First-principles data

Calculations on triclinic Y4Al4O11 (space group P1) with r2SCAN meta-GGA yield an index of refraction (polarization at polar angle 22° from z, azimuth −171° from x) of 2.096, an index of refraction (polarization at polar angle 80° from z, azimuth −56° from x) of 2.152 and an index of refraction (polarization at polar angle 70° from z, azimuth 37° from x) of 2.213.